Fm-3m Al(110) on Fm-3m K2PtCl6(110) by r2SCAN+rVV10 (remark: this method failed a lab check: work of separation) -> work of separation 1.04 J/m²
W(110) on top of Al-terminated Ti₂AlC(0001) (211 MAX type) by r2SCAN+rVV10 -> work of separation 4.80 J/m², interfacial work of adhesion (bounded above by 2γ of the metal) 4.80 J/m², equilibrium wetting angle θ_eq 76.9 deg, vertical distance across the interface 2.13 angstrom
ZrN(100) on a BaPd(010) substrate by r2SCAN+rVV10 -> work of separation 0.68 J/m², shortest film–substrate distance 3.01 angstrom, ΔΦ (film relative to the substrate) -0.13 eV
Im-3m Li(100) on P-3m1 Ge2As2Te5(0001) by r2SCAN+rVV10 (remark: this method failed a lab check: work of separation) -> work of separation 3.67 J/m²
Fm-3m RbH(110) on R-3c Al2O3(0001) by r2SCAN+rVV10 -> work of separation 1.53 J/m², shortest film–substrate distance 1.64 angstrom, dipole potential step across the interface -1.64 eV
W(110) on top of MgSiN₂(100) (β-NaFeO2 type) by r2SCAN+rVV10 (remark: this method failed its lab check) -> work of separation 2.54 J/m², interfacial work of adhesion (bounded above by 2γ of the metal) 2.54 J/m², equilibrium wetting angle θ_eq 110 deg
P4mm PbTiO3(210) on R-3m KLaS2(10-14) by r2SCAN+rVV10 -> work of separation 1.18 J/m², shortest film–substrate distance 2.45 angstrom, dipole potential step across the interface 0.241 eV
HoS(100) on a Cu(100) substrate, coincidence cell 2 by r2SCAN+rVV10 -> work of separation 1.83 J/m², shortest film–substrate distance 2.63 angstrom, ΔΦ (film relative to the substrate) -2.28 eV
TaNi₃(001) on a Zr₂Si(101) substrate by r2SCAN+rVV10 -> work of separation 4.14 J/m², shortest film–substrate distance 2.20 angstrom, ΔΦ (film relative to the substrate) 1.60 eV
Fm-3m Cu(111) on Im-3m Mo(111) by r2SCAN+rVV10 -> work of separation 3.36 J/m², shortest film–substrate distance 2.52 angstrom, ΔΦ (film relative to the substrate) 0.866 eV
P43212 SiO2(101) on I-42d CuInS2(110) by r2SCAN+rVV10 -> work of separation 1.58 J/m², shortest film–substrate distance 2.01 angstrom, dipole potential step across the interface 1.58 eV
ZnAs₂(100) on a Sr₂Ge(001) substrate by r2SCAN+rVV10 -> work of separation 0.970 J/m², shortest film–substrate distance 2.43 angstrom, dipole potential step across the interface 1.49 eV
Rh(111) on top of Y₂Si₂O₇(110) (thortveitite type) by r2SCAN+rVV10 (remark: this method failed a lab check: a work of adhesion's change between two substrates) -> work of separation 1.24 J/m², interfacial work of adhesion (bounded above by 2γ of the metal) 1.24 J/m², equilibrium wetting angle θ_eq 122 deg
Fm-3m Ba2MgWO6(110) on P42/mnm SnO2(100) by r2SCAN+rVV10 -> work of separation 1.21 J/m², shortest film–substrate distance 2.03 angstrom, dipole potential step across the interface -2.17 eV
hexagonal C(0001) on a Bi₂Ir₂O₇(111) substrate by r2SCAN+rVV10 -> work of separation 0.502 J/m², shortest film–substrate distance 2.90 angstrom, ΔΦ (film relative to the substrate) 0.313 eV
Fe₂B(001) on a TiGa₃(112) substrate by r2SCAN+rVV10 -> work of separation 3.62 J/m², shortest film–substrate distance 2.20 angstrom, ΔΦ (film relative to the substrate) 1.37 eV
Nb(110) on BeO(10−10) (wurtzite structure) by r2SCAN+rVV10 (remark: this method failed a lab check: a work of adhesion's change between two substrates) -> work of separation 1.04 J/m², interfacial work of adhesion (bounded above by 2γ of the metal) 1.04 J/m², equilibrium wetting angle θ_eq 126 deg
Pm-3m SrHg(110) on P-62m TaN(10-11) by r2SCAN+rVV10 -> work of separation 2.19 J/m², shortest film–substrate distance 2.42 angstrom, ΔΦ (film relative to the substrate) -1.10 eV
Ti₃AlC₂(0001) on an AlSb(100) substrate by r2SCAN+rVV10 (remark: this method failed a lab check: work of separation) -> work of separation 2.90 J/m²
Fm-3m ZrN(100) on I4/mmm TaNi2(112) by r2SCAN+rVV10 -> work of separation 4.19 J/m², shortest film–substrate distance 2.02 angstrom, ΔΦ (film relative to the substrate) -1.80 eV
SrHg(100) on a CuCrO₂(1-102) substrate by r2SCAN+rVV10 (remark: this method failed a lab check: work of separation) -> work of separation 1.58 J/m²
CoSi₂(111) on an Au(111) substrate, coincidence cell 2 by r2SCAN+rVV10 -> work of separation 2.55 J/m², shortest film–substrate distance 2.37 angstrom, ΔΦ (film relative to the substrate) -0.0953 eV
Ba₃P₂O₈(0001) on a Ba₃V₂O₈(0001) substrate by r2SCAN+rVV10 -> work of separation 1.29 J/m², shortest film–substrate distance 2.81 angstrom, dipole potential step across the interface 0.00414 eV
Ba₂PCl(0001) on an InTaO₄(010) substrate by r2SCAN+rVV10 -> work of separation 0.58 J/m², shortest film–substrate distance 2.47 angstrom, dipole potential step across the interface -0.12 eV
GeSb₂Te₄(0001) on a SrSiO₃(10-1) substrate by r2SCAN+rVV10 -> work of separation 0.31 J/m², shortest film–substrate distance 3.03 angstrom, dipole potential step across the interface 0.10 eV
Fm-3m HfN(100) on Pnma Ni2Si(100) by r2SCAN+rVV10 -> work of separation 3.58 J/m², shortest film–substrate distance 1.90 angstrom, ΔΦ (film relative to the substrate) -2.42 eV
Cm InGa3N4(010) [wurtzite (11-20)] on I4/mmm Ba2HfS4(001) by r2SCAN+rVV10 -> work of separation 0.75 J/m², shortest film–substrate distance 2.44 angstrom, dipole potential step across the interface 1.24 eV
I4/mcm Mo5Si3(110) on Pm-3m ScAl3(110) by r2SCAN+rVV10 -> work of separation 3.05 J/m², shortest film–substrate distance 2.45 angstrom, ΔΦ (film relative to the substrate) 0.619 eV
Ag₃Sn(100) on a Nb₂₁S₈(110) substrate by r2SCAN+rVV10 -> work of separation 2.96 J/m², shortest film–substrate distance 2.79 angstrom, ΔΦ (film relative to the substrate) 0.913 eV
P6/mmm ZrB2(10-11) on F-43m ZnSe(110) by r2SCAN+rVV10 (remark: this method failed a lab check: work of separation) -> work of separation 1.45 J/m²
TiRu(111) on an Ag(111) substrate by r2SCAN+rVV10 -> work of separation 2.85 J/m², shortest film–substrate distance 2.57 angstrom, ΔΦ (film relative to the substrate) -0.22 eV
HfB₁₂(100) on a La₂SiO₅(100) substrate by r2SCAN+rVV10 (remark: this method failed a lab check: work of separation) -> work of separation 1.73 J/m²